crystal, symmetry, method, calculated bandgap [eV]
Fr2PtCl6, "Fm-3m, cubic", HSE06, 3.38